Simulation summary

When Ge4SSe3 (Pm) (-2% uniaxial strain along [010]) is calculated with mBJ, the hole mass (harmonic mean over directions) is 0.991 m_e. We ran r2SCAN and r2SCAN+rVV10 on Tl₂SiS₃ (P1̄) and found that its static permittivity is 17.8. When ZrGeSe₃S (Cmc2₁) is calculated with r2SCAN+rVV10, the nearest neighbours (Se–S) is 2.23 Å, the nearest neighbours (Ge–Se) is 2.45 Å and the nearest neighbours (Zr–S) is 2.63 Å. We ran DFT (r2SCAN) on KAuO₂ (Pmmm) (calculated at 600 K) and found that its median free path (heat carriers) is 6.9 nm, its median speed (heat carriers) is 3.9 km/s and its median lifetime (heat carriers) is 2.2 ps. When MgAg₂Sb (I4/mmm) is calculated with DFT (r2SCAN), the interband ε2 (0.5 eV) is 20, the interband ε2 (0.75 eV) is 31, the interband ε2 (1 eV) is 34, the interband ε2 (1.25 eV) is 26, the interband ε2 (1.5 eV) is 24 and the interband ε2 (2 eV) is 16. When La₂Mg₃Sn₂ (C2/m) is calculated with DFT (r2SCAN), the mean Bader basin volume (La) is 27.8 Å³, the mean Bader basin volume (Mg) is 12.1 Å³ and the mean Bader basin volume (Sn) is 47.8 Å³. When S vacancy in Ge2P2S6 (Pc) (site 2a at 0.97 0.23 0.55) is calculated with r2SCAN+rVV10 with HSE06 band edges (remark: further charges may be stable), the emission width at 300 K (hole capture at charge -1) is 0.38 eV. When HfMoO₄ (P4̄m2) is calculated with r2SCAN+U (remark: the magnetic order is undecided), the largest atomic moment is 1.34 μB, the magnetisation is 0.37 T and the lead of parallel spins over the best other order is 0.0 meV per magnetic atom. When zinc-site terbium (Tb_{Zn}) in Zn₂Sn₂As₃N (C2) is calculated with hybrid DFT (HSE06) (remark: 4f levels left out), the transition level above valence band (+1/0) is 0.28 eV and the transition level below conduction band (+1/0) is 0.00 eV. We ran hybrid DFT (HSE06) on RaSrBiFeO₆ (F4̄3m) and found that its calculated least direct gap is 1.15 eV and its calculated band gap with spin-orbit coupling is 1.18 eV. When MgCu₁₅Zn₄ (P4/mmm) is calculated with DFT (r2SCAN), the absorption of a small sphere in water (400 to 700 nm) is 29 μm²/μm³ and the absorption of a small sphere in water (700 to 1350 nm) is 0.72 μm²/μm³. We ran DFT (r2SCAN) on Ti₆MnIn₂ (P6̄2m) and found that its net moment is 0.00 μB per atom.